First-principles data

Q: What does HSE06, on the structure from r²SCAN give for α-Gd2Si2O7?
A: The electronic permittivity is 3.25.

Q: What does r²SCAN+rVV10 give for the (010) surface of Si2BC2P (Cmc21)?
A: The surface energy is 2.5 J/m².

Q: What does DFT-r2SCAN give for Co2PtSi2 (P4/mbm)?
A: The volume is 12 Å³ per atom.

Q: What does DFT-r2SCAN give for Ca2Ni3 (Immm)?
A: The width of hyperbolic range is 0.00 eV and the mean interband ε2 from 800 to 2500 nm is 28.